DFT results

Within RPA on RPBE's orbitals, for r²SCAN's lowest face, cubic AlOsFeTa [F-43m] is found to have a γ_RPA of 3.18 J m-2.
Within HSE06, tetragonal CoIr4Ru4 [I4/mmm] (remark: doubtful: it includes the strain energy of another functional's geometry) is found to have a heat of formation of 0.11 eV per atom.
orthorhombic cobalt antimony sulfide (CoSbS) [Pca21] was studied in r²SCAN shifted to the HSE06 gap, where its computed absorption edge offset above Eg equals 0.24 eV, its optical absorption edge at 10 μm⁻¹ (direct transitions only) equals 1.95 eV, its coefficient of direct absorption for 589 nm light equals 20 per μm and its ideal PCE at 0.5 μm absorber thickness (direct transitions only) equals 25.2 %.
tetragonal Pt4Rh5V4 [I4/m] was studied in r2SCAN, where its magnitude of the V spin magnetic moment with spin-orbit coupling equals 0.77 μ_B, its magnitude of the Rh spin magnetic moment with spin-orbit coupling equals 0.18 μ_B and its total spin moment M_spin with spin–orbit coupling (SOC) equals 2.46 μB per formula unit.
Within r²SCAN+rVV10, Sr2ZnAs [Amm2] is found to have a bulk modulus of 41 GPa.
rhombohedral Sn2Nb3Hf3 [R32] was studied in r2SCAN, where its size of the Nb NMR quadrupolar coupling CQ equals 56.0 MHz, its highest Nb NQR frequency equals 9.33 MHz, its main component Vzz of the EFG tensor at Sn equals 0.27 ×10²¹ V/m² and its ηQ(Sn) equals 0.00.
trigonal VTiS2Se2 [P-3m1] (at the lattice parameters of HfVS2Se2) was studied in rMS-RPBEl, where its DOS near EF (about ±0.2 eV) equals 0.401 states/eV per atom, its spin polarisation near the Fermi level equals 60.89 % and its maximum spin magnetic moment on a single atom equals 1.421 μ_B.
Within r2SCAN, orthorhombic PdNi5Fe6 [Cmmm] is found to have a NN Ni–Ni separation of 2.48 Å, a nearest-neighbour Fe–Ni distance of 2.49 Å and a nearest-neighbour Ni–Pd distance of 2.57 Å.